Calculated properties

* film of rhombohedral NaTmS$_{2}$ (0001) on hexagonal BN (0001): r²SCAN+rVV10 interfacial work of separation 0.30 J m-2, shortest film–substrate distance 2.69 angstrom, dipole potential step across the interface -0.07 eV
* Cu3ZnSi (R-3m): DFT-r2SCAN elastic shear modulus 56.5 GPa, Young modulus 146 GPa, Poisson ratio 0.29, density 7.10 g/cc, bulk modulus 116 GPa, A^U 0.48
* MgInAl intermetallic (Imma, #74): DFT-r2SCAN unscreened plasma energy averaged over polarisation directions 7.658 eV, ⟨ρλ⟩ (orientational average) 10.06 10⁻¹⁶ Ω m²
* Ti$_{2}$V$_{2}$Rh intermetallic (I4/mmm, #139): DFT-r2SCAN 3d-projected electron count per Ti site in the occupied bands 2.9, band center ε_3d − E$_{F}$ of occupied Ti states -1.88 eV, 3d-projected electron count per V site in the occupied bands 4.0, band center ε_3d − E$_{F}$ of occupied V states -1.45 eV, 4d-projected electron count per Rh site in the occupied bands 8.3, band center ε_4d − E$_{F}$ of occupied Rh states -3.42 eV
* Ge$_{3}$Si$_{7}$ (R3m, #160), +0.75% biaxial strain in the (0001) plane: MACE-MPA-0 (machine-learned potential) atomic volume 21.4 Å³/atom
* MoP2 (Cmc21), electrons: HSE06+SOC Seebeck coefficient S at T = 300 K and doping concentration 1e+18 cm⁻³ 3 μV/K, Seebeck coefficient S at T = 300 K and doping concentration 1e+19 cm⁻³ 3 μV/K, Seebeck coefficient S at T = 300 K and doping concentration 1e+20 cm⁻³ 3 μV/K, Seebeck coefficient S at T = 300 K and doping concentration 1e+21 cm⁻³ -11 μV/K
* ScRh3 (P63/mmc): DFT-r2SCAN EFG V$_{zz}$ (Sc) -0.25 ×10²¹ V/m², η of the EFG at Sc 0.00, Sc NQCC (absolute value) 1.35 MHz, max. NQR freq. (Sc) 0.288 MHz, EFG V$_{zz}$ (Rh) -2.82 ×10²¹ V/m², η of the EFG at Rh 0.11
* Po$_{3}$AsP (P2/c, #13), +1.5% biaxial strain in the (100) plane: SCAN+rVV10 energy difference ΔE with respect to the unstrained lattice 1.759 meV/atom, avg. in-plane stress (+ = tension) 0.656 GPa
* manganese iron titanium oxide MnFeTi$_{2}$O$_{6}$ (P1, #1): r²SCAN+U C$_{44}$ 56.3 GPa, C$_{55}$ 55.4 GPa, C$_{66}$ 80.9 GPa, C$_{14}$ -5.4 GPa, C$_{15}$ -17.8 GPa, C$_{16}$ 0.3 GPa
* lithium thallium zinc telluride LiTlZnTe$_{2}$ (C2/m, #12): r²SCAN+rVV10 valence-band separation E$_{v1}$ − E$_{v2}$ 0.12 eV
* brannerite-type cadmium metavanadate (C2/m, #12): DFT-r2SCAN maximum polar-mode LO frequency ω$_{LO}$ 969 1/cm
* CrS (chromous sulfide) (P6$_{3}$/mmc, #194): DFT-PBEsol (remark: not the ground state; without LO-TO splitting) top zone-centre optical mode 326 1/cm
* VRh (P4/mmm): DFT-HSE06 (remark: without LO-TO splitting) top zone-centre optical mode 272 1/cm
* sodium rhodium oxide Na$_{5}$RhO$_{4}$ (C2/m, #12): DFT-r2SCAN maximum spin moment within an atomic sphere 1.12 μB
* barium manganese plutonium oxide BaMnPuO$_{6}$ (P$\bar{3}$1c, #163): r²SCAN+U distance between the nearest manganese and oxygen atoms 1.91 angstrom, distance between the nearest plutonium and oxygen atoms 2.06 angstrom, distance between the nearest barium and oxygen atoms 2.69 angstrom
* neptunium nickel silicide NpNiSi$_{3}$ (I4mm, #107): DFT-r2SCAN EFG V$_{zz}$ (Ni) -0.96 ×10²¹ V/m², η of the EFG at Ni 0.05, Ni NQCC (absolute value) 3.76 MHz, max. NQR freq. (Ni) 1.88 MHz
* BaC$_{2}$O$_{2}$N$_{2}$ (barium cyanate) (R$\bar{3}$c, #167): DFT-r2SCAN 2p-projected electron count per N site in the occupied bands 3.9, occupied N 2p band centre relative to the VBM -2.76 eV
* NS$_{2}$O (P$\bar{1}$, #2): r²SCAN+D3(BJ) (remark: without LO-TO splitting) top zone-centre optical mode 1198 1/cm
* potassium chromium plutonium sulfide K$_{4}$CrPu$_{3}$S$_{8}$ (R$\bar{3}$m, #166): r²SCAN+rVV10 unsigned on-site spin magnetic moment (Cr, w/ SOC) 3.10 μB, unsigned on-site spin magnetic moment (Pu, w/ SOC) 4.51 μB, total m$_{s}$ (with SOC) 17.56 μB per formula unit
* Ga$_{2}$CaSiP$_{3}$N (Cm, #8): DFT-r2SCAN electron effective mass 0.19 m_e
* Mn$_{3}$Zn$_{11}$ intermetallic (Immm, #71): DFT-PBEsol distance from Zn to its farthest first-shell neighbor 2.822 angstrom
* barium copper oxide BaCu$_{3}$O$_{4}$ (Cmmm, #65), (111) face, outermost layer O, subsurface Cu, from the bulk band edges: DFT-HSE06 E$_{vac}$ − E$_{VBM}$ 5.02 eV
* francium cobalt oxide Fr$_{2}$CoO$_{3}$ (Cmcm, #63): DFT-HSE06 theoretical E$_{g}$^dir 3.02 eV, theoretical band gap with SOC 2.99 eV
* Ca$_{3}$Au$_{2}$In$_{3}$ intermetallic (P$\bar{6}$2m, #189): DFT-r2SCAN compression modulus 50 GPa